First-principles data

Q: What does r2SCAN meta-GGA give for NaGaSbH (P3m1)?
A: The electron effective mass mn* (density of states) is 0.99 m_e, the CB effective density of states at 300 K is 2.5e+19 per cm³, the energy offset of the second conduction band from the first is 1.28 eV, the hole mass is 0.38 m_e, the hole density-of-states effective mass is 1.2 m_e and the effective density of states in the valence band at 300 K is 3.4e+19 per cm³.

Task: estimate the r2SCAN+U result for monoclinic MnCaGe2O6 (C2/c) (300 K).
Answer: median mean free path of heat-carrying phonons 20 nm, median group velocity vg of the heat carriers 3.0 km s⁻¹ and median lifetime of the phonons responsible for heat conduction 6.6 ps

Task: estimate the r2SCAN with hybrid band edges result for amorphous SiO2 on GaSb (remark: a learned potential made the glass; this method failed its lab check).
Answer: band offset CBM(SiO2) − CBM(GaSb) 3.884 eV and band offset VBM(GaSb) − VBM(SiO2) 5.429 eV

Task: estimate the r2SCAN meta-GGA result for rhombohedral Y-Pd-Au compound YPdAu4 (R3m).
Answer: E_form -0.6 eV/atom

Q: What does HSE06 hybrid DFT give for monoclinic PbCdSn2Se4 (lead cadmium tin selenide) (C2/m)?
A: The lowest q = 0 optical phonon frequency ν_opt (minus sign if imaginary) is 20.44 1/cm.

Q: What does r2SCAN+rVV10 give for rhombohedral CmH2I (R-3m)?
A: The Vzz(I) is 9.39 ×10²¹ V/m², the EFG asymmetry parameter η at the I site is 0.01, the I NQCC (absolute value) is 156 MHz and the maximum iodine nuclear quadrupole resonance (NQR) frequency is 46.9 MHz.

Task: estimate the r2SCAN+rVV10 result for trigonal Nb3PoBr7 (P3m1).
Answer: energy separation between the two highest valence bands 0.00 eV

Task: estimate the r2SCAN meta-GGA result for La2Mg4RuPt (Amm2).
Answer: N(EF) 0.64 per eV per atom

Q: What does r2SCAN meta-GGA give for monoclinic Zr3W3C5 (zirconium tungsten carbide) (Cm)?
A: The D(E) averaged from about 0.4 eV below to about 0.4 eV above EF is 0.360 states/eV per atom.

Q: What does HSE06 hybrid DFT give for MgMnS2 (P-4m2)?
A: The theoretical minimum direct band gap is 4.07 eV.

Task: estimate the r2SCAN+rVV10 result for orthorhombic CsLaBeSe3 (cesium lanthanum beryllium selenide) (Cmcm).
Answer: energy separation between the two highest valence bands 0.00 eV

Q: What does r2SCAN+rVV10, against HSE06's band edges give for a silver atom occupying a cadmium lattice site in tetragonal ordered Cd0.75Zn0.25Te (I-42m)?
A: The defect acceptor level above the valence band edge is 0.16 eV and the depth of the deepest CTL from the closest band edge is 0.16 eV.

Q: What does r2SCAN meta-GGA give for hexagonal Sr2PdAuAs2 (strontium palladium gold arsenide) (P-6m2) (remark: metallic, and in good metals electrons carry most of the heat)?
A: The electronic thermal conductivity κe at 300 K estimated using the Wiedemann-Franz law is 38 W/(m·K), the Pugh's ratio B/G is 1.98, the longitudinal sound velocity is 3.95 km s⁻¹, the transverse sound velocity is 2.17 km s⁻¹, the average speed of sound is 2.42 km s⁻¹, the Debye characteristic temperature is 249 K and the theoretical minimum κL is 0.55 W/(m·K).

Q: What does r2SCAN+U give for V3Sc2Na3O12 garnet?
A: The bulk elastic modulus is 80 GPa.

Q: What does r2SCAN with HSE06 band edges give for the ScSi/Si(111) interface, with S segregated at the interface (remark: this method failed its lab check)?
A: The electron injection barrier is 0.48 eV and the hole injection barrier is 0.64 eV.

Task: estimate the r2SCAN meta-GGA result for tetragonal Hf2NiRuSb2 (hafnium nickel ruthenium antimonide) (I-42d).
Answer: electronic contribution to the dielectric constant 17.0, ionic contribution to the dielectric constant 6.92, n 4.12, birefringence 0.011, normal-incidence reflectivity from ε∞ 0.371 and electronic contribution to the polarizability 23.7 Å³ per formula unit

Task: estimate the r2SCAN meta-GGA result for CsH2PO4 (P21/m).
Answer: number of 2p electrons per oxygen atom in filled states 5.1 and centroid of the occupied O 2p PDOS (E_VBM = 0) -2.70 eV

Task: estimate the r2SCAN shifted to the HSE06 gap result for triclinic Li6Pu2O7 (lithium plutonium oxide) (P-1).
Answer: direct-transition absorption onset at α = 1 × 10⁴ cm⁻¹ 3.21 eV, theoretical absorption onset energy minus bandgap 0.22 eV, direct-transition absorption onset at α = 10 × 10⁴ cm⁻¹ 3.29 eV, direct absorption coefficient at 589 nm 0.00 per μm and ideal solar conversion efficiency of a 0.5 micron thick PV cell without phonon-assisted absorption 2.6 %

Task: estimate the r2SCAN meta-GGA result for hexagonal Co2Ta9Se6 (cobalt tantalum selenide) (P-62m).
Answer: log-log slope of magnetic moment versus volume 1.56 and bulk modulus −V(∂P/∂V) 117 GPa

Q: What does r2SCAN+U give for Cu3Ni4NbO12 (Im-3)?
A: The Vzz(Cu) is -8.34 ×10²¹ V/m², the EFG asymmetry parameter η at the Cu site is 0.78, the Cu NQCC (absolute value) is 44.3 MHz, the maximum copper nuclear quadrupole resonance (NQR) frequency is 24.3 MHz, the Vzz(Ni) is -0.58 ×10²¹ V/m² and the EFG asymmetry parameter η at the Ni site is 0.00.

Task: estimate the r2SCAN meta-GGA result for tetragonal Ca-Zn compound CaZn4 (I4/mmm).
Answer: electrical resistivity along the a axis at 300 K 12 micro-ohm cm and c-axis resistivity at 300 K 14 micro-ohm cm

Task: estimate the r2SCAN meta-GGA result for rhombohedral Sc-Zr-Zn compound ScZr3Zn8 (R3m).
Answer: net spin moment 0.3 μ_B/atom

Q: What does r2SCAN meta-GGA give for a (001) slab of tetragonal Mg-Zn-In compound Mg2ZnIn (P4/mmm) (terminated by a half-occupied layer of In over Mg)?
A: The In surface-atom displacement along the outward normal, referenced to the slab center is -0.24 Å.

Measurements on EuRu2Ge2 (I4/mmm) find a Debye temperature of 450 K (along c, from anisotropic recoil-free fraction, Eu-151 Moessbauer).
Task: estimate the r2SCAN meta-GGA result for tetragonal EuRu2Ge2 (europium ruthenium germanide) (I4/mmm) (remark: metallic, and in good metals electrons carry most of the heat).
Answer: Pugh's ratio B/G 1.78, longitudinal sound velocity 4.57 km s⁻¹, transverse sound velocity 2.59 km s⁻¹, average speed of sound 2.88 km s⁻¹, Debye characteristic temperature 324 K and theoretical minimum κL 0.78 W/(m·K)